Task: estimate the r²SCAN+rVV10 result for the NdSe(100)/AgAlSe2(101) interface.
Answer: minimum atom–atom distance between film and substrate 2.79 Å and interfacial dipole energy -1.98 eV

Q: What does r²SCAN+rVV10 give for GeTeSe in Immm, #71?
A: The atomic volume is 30.0 Å^3/atom.